Simulation summary

* Fr2SnI6 (Fm-3m): r2SCAN+rVV10 elastic stiffness constant C11 19.6 GPa, elastic stiffness constant C12 10.8 GPa, elastic stiffness constant C44 10.1 GPa
* Y4Pd2Zn (R-3m): r2SCAN CIELAB lightness L* 75, a* -2, yellowness (b*) 19, chroma C* 19
* tetragonal Mn2Au (110)/α-GaGeTe (0001) junction: r2SCAN+rVV10 shortest nearest-neighbour distance across the interface 2.77 Å, interface dipole (ID) 0.752 eV
* Mo3Sc electrode on a-SiO2: r2SCAN with HSE06 band edges (remark: a learned potential made the glass; doubtful) p-SBH 5.574 eV
* CsMgScTe3 (Cmcm): r2SCAN+rVV10 energy above the convex hull 18 meV/atom, E_coh 3.73 eV atom⁻¹, D_calc 4.63 g/cm^3, formation enthalpy with spin-orbit coupling -1.333 eV atom⁻¹
* K2LiMnO4 (C2/m): r2SCAN+U shifted to the HSE06 gap direct absorption edge (α = 1 μm⁻¹) 3.66 eV, calculated blueshift of the absorption onset from the bandgap 0.09 eV, direct absorption edge (α = 10 μm⁻¹) 3.75 eV, coefficient of direct absorption for 589 nm light 0.00 per μm, photovoltaic efficiency limit of a 0.5 μm film from direct optical transitions 0.6 %
* CrRh4 (I4/m), [100] axis strained uniaxially by -1%: PBEsol magnetic moment per atom 0.26 μ_B/atom
* Rh2CuAl8 (C2/m): r2SCAN unscreened Drude plasma frequency ħω_p 4.54 eV, unscreened plasma energy (minimum over polarisation directions) 3.86 eV, first (lowest) plasmon energy 18.10 eV, solar absorptance of an opaque sample 39 %, visible light transmittance of a 10 nm film 20 %, width of the hyperbolic frequency range 0.00 eV
* LaOSe (Cmce): r2SCAN per-atom electron population of the occupied Se(4p) states 4.2, centroid of the occupied Se 4p PDOS (E_VBM = 0) -3.34 eV
* MgLaGa2Al (I-4m2): r2SCAN lattice parameter a 4.358 Å, unit-cell parameter c 11.26 Å, D_calc 5.121 g/cm^3, average nearest-neighbour interatomic distance 2.737 Å, shortest nearest-neighbor distance 2.496 Å
* KrF3 (P2_1/c), pressure: 1 GPa: rVV10 calculated min. direct gap 2.131 eV
* Mg2Au8Zn (Immm): r2SCAN product of resistivity and electron mean free path along the least favourable axis 18.8 ×10⁻¹⁶ Ω m²
* ReAu3Cu (C2/c): PBEsol min. Cu–1NN distance 2.701 Å, longest Cu bond length in the first coordination shell 2.979 Å
* Ti2Fe (I4/mmm): SCAN+rVV10 calculated band gap Eg 0.00 eV
* V6Ga2C (I4/mmm), +1.5% biaxial strain in the (100) plane: PBEsol cell volume per atom 12.7 Å^3/atom
* LaCu5Ga7 (Imm2): r2SCAN ε1 at 633 nm -11, imaginary part of the dielectric function at 633 nm 36
* Li4CuNi3O8 (C2/m): r2SCAN+U conduction-band effective mass 3.80 mₑ
* Mg2NiIr (P4/mmm): r2SCAN average Bader volume of Mg 5.0 Å3, average Bader volume of Ni 19.1 Å3, average Bader volume of Ir 28.0 Å3
* N2S3O(010) surface (Cc): r2SCAN+rVV10 (remark: perhaps lowered by a distortion) surface energy 0.17 J m⁻²
* Bi6ZnO7(PO4)2 (C2): r2SCAN shifted to the HSE06 gap direct absorption edge (α = 1 μm⁻¹) 4.35 eV, calculated blueshift of the absorption onset from the bandgap 0.30 eV, direct absorption edge (α = 10 μm⁻¹) 5.04 eV, coefficient of direct absorption for 589 nm light 0.00 per μm, photovoltaic efficiency limit of a 0.5 μm film from direct optical transitions 0.0 %
* ZrF4·3H2O (P-1): HSE06 calculated band gap Eg 7.65 eV
* Cu (111)–Ni2Si (100) (Co2Si structure) interface: r2SCAN+rVV10 interfacial work of separation 3.36 J m⁻², interfacial work of adhesion (bounded above by 2γ of the metal) 3.36 J m⁻², Young contact angle θY 36 °, interface distance d_int 1.63 Å
* BaBi(CO3)2 (C2/c): r2SCAN unscreened Drude plasma frequency ħω_p 2.41 eV, unscreened plasma energy (minimum over polarisation directions) 0.18 eV, first (lowest) plasmon energy 2.50 eV, width of the transparent window on the high-energy side of the plasmon 1.28 eV, solar absorptance of an opaque sample 67 %, visible light transmittance of a 10 nm film 99 %
* BaPtH4 (Immm): HSE06 calculated band gap Eg 2.91 eV